DFT results

HSE predicts that Sr₄V₄O₁₁ (No. 15) has a volume per atom of 12.3 Å3/atom.

r²SCAN gives the (101) surface of ZrNb2MoAs4 (Pm) a specific surface energy of 1.31 J m-2.

r²SCAN+rVV10 gives the (232) surface of Ga₅SnSb₃Te (No. 1) a specific surface energy of 0.68 J m-2.

GLLB-SC predicts that Mg₂Zn₂S₂SeTe (No. 25) (superlattice with a 1 + 1 repeat) has a hole effective mass (harmonic mean over directions) of 0.642 m₀.